Computed values

La6Mg4Pd13 [Im-3m] by r2SCAN → unscreened plasma frequency 2.66 eV, rms electron group velocity at EF 4.23 ×10⁵ m/s, ρλ 30.5 ×10⁻¹⁶ Ω m²
VCuSn2 [P4/nmm] by r2SCAN → unscreened plasma frequency 2.86 eV, rms electron group velocity at EF 3.49 ×10⁵ m/s, ρλ 22.7 ×10⁻¹⁶ Ω m², lowest plasma frequency ωp 1.90 eV, ωp,max 3.23 eV, ρ0λ along the best axis 18.0 ×10⁻¹⁶ Ω m²
Ca2Cu4Zn3Ga [P-4m2] by r2SCAN → unscreened plasma frequency 5.69 eV, rms electron group velocity at EF 7.29 ×10⁵ m/s, ρλ 11.8 ×10⁻¹⁶ Ω m², lowest plasma frequency ωp 4.65 eV, ωp,max 6.14 eV, ρ0λ along the best axis 9.96 ×10⁻¹⁶ Ω m²
Pd2Pt4Bi [C2/m] by r2SCAN → unscreened plasma frequency 3.73 eV, rms electron group velocity at EF 3.24 ×10⁵ m/s, ρλ 12.9 ×10⁻¹⁶ Ω m², lowest plasma frequency ωp 3.24 eV, ωp,max 4.14 eV, ρ0λ along the best axis 10.2 ×10⁻¹⁶ Ω m²
Ni3AuBi8 [R-3] by r2SCAN → unscreened plasma frequency 3.77 eV, rms electron group velocity at EF 5.55 ×10⁵ m/s, ρλ 20.3 ×10⁻¹⁶ Ω m², lowest plasma frequency ωp 3.71 eV, ωp,max 3.80 eV, ρ0λ along the best axis 20.1 ×10⁻¹⁶ Ω m²
ErNi4As2 [P42/mnm] by r2SCAN → unscreened plasma frequency 2.90 eV, rms electron group velocity at EF 2.63 ×10⁵ m/s, ρλ 17.2 ×10⁻¹⁶ Ω m², lowest plasma frequency ωp 2.45 eV, ωp,max 3.64 eV, ρ0λ along the best axis 11.5 ×10⁻¹⁶ Ω m²
YMgPd4Ga2 [R-3m] by r2SCAN → unscreened plasma frequency 5.98 eV, rms electron group velocity at EF 7.62 ×10⁵ m/s, ρλ 11.1 ×10⁻¹⁶ Ω m², lowest plasma frequency ωp 5.15 eV, ωp,max 6.36 eV, ρ0λ along the best axis 9.80 ×10⁻¹⁶ Ω m²
La2PtSi2 [C2/m] by r2SCAN → unscreened plasma frequency 2.32 eV, rms electron group velocity at EF 2.74 ×10⁵ m/s, ρλ 30.6 ×10⁻¹⁶ Ω m², lowest plasma frequency ωp 2.00 eV, ωp,max 2.68 eV, ρ0λ along the best axis 26.1 ×10⁻¹⁶ Ω m²
VCo2Ir [P4/mmm] by r2SCAN → unscreened plasma frequency 4.41 eV, rms electron group velocity at EF 3.80 ×10⁵ m/s, ρλ 10.5 ×10⁻¹⁶ Ω m², lowest plasma frequency ωp 4.32 eV, ωp,max 4.59 eV, ρ0λ along the best axis 10.2 ×10⁻¹⁶ Ω m²
Ba4PAt3 [Cmmm] by r²SCAN+rVV10 → unscreened plasma frequency 2.45 eV, rms electron group velocity at EF 4.46 ×10⁵ m/s, ρλ 38.7 ×10⁻¹⁶ Ω m², lowest plasma frequency ωp 2.36 eV, ωp,max 2.51 eV, ρ0λ along the best axis 35.3 ×10⁻¹⁶ Ω m²
YNiGa2Al2 [Cmcm] by r2SCAN → unscreened plasma frequency 4.38 eV, rms electron group velocity at EF 6.15 ×10⁵ m/s, ρλ 17.2 ×10⁻¹⁶ Ω m², lowest plasma frequency ωp 3.06 eV, ωp,max 5.07 eV, ρ0λ along the best axis 13.1 ×10⁻¹⁶ Ω m²
ScMgZrAl [F-43m] by r2SCAN → unscreened plasma frequency 2.68 eV, rms electron group velocity at EF 2.98 ×10⁵ m/s, ρλ 22.7 ×10⁻¹⁶ Ω m²